Calculated properties

1. triclinic TiCa<sub>4</sub>N<sub>4</sub> (P-1, triclinic), Ca<sub>Ti</sub> center, defect formation energy minimized over growth conditions: r²SCAN with HSE06 band edges (remark: further charges may be stable) formation energy ΔE<sub>f</sub> with the Fermi level at the center of the bandgap 2.46 eV